Within r²SCAN, Ba2Sr in I4/mmm is found to have an energy above hull of 1 meV/atom, a cohesive energy of 1.97 eV/atom, a states at Fermi level of 0.74 per eV per atom, an unenhanced Sommerfeld coefficient of 5.28 mJ/(mol K²) and a density of 3.13 g/cm³.

Cu3TaTeSe2S in Cm was studied in r²SCAN, where its isochoric heat capacity (50 K) equals 68.0 J/(mol K), its isochoric heat capacity (100 K) equals 132.0 J/(mol K), its isochoric heat capacity (200 K) equals 176.0 J/(mol K), its isochoric heat capacity (298 K) equals 188.0 J/(mol K), its isochoric heat capacity (600 K) equals 196.8 J/(mol K) and its isochoric heat capacity (1000 K) equals 198.4 J/(mol K).